DFT-r2SCAN predicts that SbBO₄ (I4₁/a, no. 88) has a unit cell volume of 201.8 Å³ and a number of atoms in the cell of 24.